{"formula": "Ca2CoAl4Ge2", "sg": "I4/mmm", "xc": "r²SCAN", "states at the Fermi level per eV per atom of its element (Ca 3d)": 0.17, "states at the Fermi level per eV per atom of its element (Co 3d)": 0.20, "states at the Fermi level per eV per atom of its element (Al 3p)": 0.20, "states at the Fermi level per eV per atom of its element (Ge 4s)": 0.010, "states at the Fermi level per eV per atom of its element (Ge 4p)": 0.24}
{"formula": "indium antimonide (110)/zinc tin antimonide (110) heterointerface", "xc": "r2SCAN+rVV10", "remark": "not checked against measurements", "valence offset (film less substrate) [eV]": -0.12, "conduction offset (film less substrate) [eV]": -0.29}